magnesium indium aluminum oxide MgInAlO₄ (space group R3m, No. 160), keeping the CdInAlO₄ lattice
functional: RPBE
calculated smallest direct gap: 2.002 eV

SrP (space group P-62m)
functional: DFT-PBEsol
calculated smallest direct gap: 1.074 eV

zinc telluride ZnTe (space group F-43m, No. 216), +0.5% (001) biaxial strain
functional: PBE0
calculated smallest direct gap: 2.853 eV
experiment: unstrained ZnTe (F-43m): band gap 2.3 eV (bulk)

cubic ZnS, -3% (001) biaxial strain
functional: DFT-HSE06
calculated smallest direct gap: 3.508 eV
experiment: unstrained ZnS (zinc blende, F-43m): band gap 3.68 eV (direct, bulk)